Task: estimate the r2SCAN+U result for orthorhombic RaBaNi₂O₆ [Pmmn, No. 59].
Answer: unit cell volume 272.2 Å³ and number of atoms in the cell 20

Q: What does PBE give for zinc-blende CdS [F4̄3m, No. 216]?
A: The unit cell volume is 207.3 Å³, the number of atoms in the cell is 8 and the volume per atom is 25.91 Å³.

Q: What does r²SCAN give for CePd6Bi [P4/mmm]?
A: The unit cell volume is 139.4 Å³, the number of formula units Z is 1 and the volume per atom is 17.43 Å³.

Q: What does LDA give for GeO2 [P63/mmc]?
A: The unit cell volume (Z = 4) is 244.8 Å³ and the volume per atom is 20.40 Å³.

Q: What does PBE+D3(BJ) give for rhombohedral InGaSSe [R3m, No. 160]?
A: The unit cell volume (hexagonal axes) is 302.8 Å³ and the number of formula units Z is 3.

Task: estimate the PBE+U result for monoclinic Ba₃SrMn₂O₆ [Cc, No. 9].
Answer: unit cell volume 861.1 Å³ and number of formula units Z 4

Q: What does r²SCAN give for half-Heusler LaPdBi?
A: The unit cell volume is 332.0 Å³ and the number of atoms in the cell is 12.

Task: estimate the r2SCAN+rVV10 result for orthorhombic Sc₅W₂C₇ [Cmmm, No. 65].
Answer: unit cell volume (Z = 2) 349.2 Å³

Task: estimate the r2SCAN+D3(BJ) result for tetragonal Pd₃Au [I4/mmm, No. 139].
Answer: unit cell volume 122.1 Å³ and number of formula units Z 2

Q: What does PBE give for trigonal Hf₂Mo₂CN₃ [P3m1, No. 156]?
A: The unit cell volume is 89.86 Å³, the number of formula units Z is 1 and the volume per atom is 11.23 Å³.

Task: estimate the LDA result for SrAu2 [Imma].
Answer: unit cell volume 274.7 Å³, number of formula units Z 4 and volume per atom 22.89 Å³

Q: What does r²SCAN give for CrWN2 [Pmm2]?
A: The unit cell volume (Z = 1) is 36.90 Å³.

Task: estimate the MACE-MPA-0 (machine-learned potential) result for hexagonal LuCo₃CuC [P6/mmm, No. 191].
Answer: unit cell volume 144.0 Å³ and number of formula units Z 2

Task: estimate the HSE06 result for Pb3SnS4 [R-3m].
Answer: unit cell volume (hexagonal axes, 24 atoms) 625.8 Å³

Q: What does r2SCAN+rVV10 give for full-Heusler TiMnRh₂?
A: The unit cell volume is 227.0 Å³, the number of formula units Z is 4 and the volume per atom is 14.19 Å³.

Task: estimate the PBE result for hexagonal RhCo₃ [P6̄m2, No. 187].
Answer: unit cell volume 47.65 Å³ and number of formula units Z 1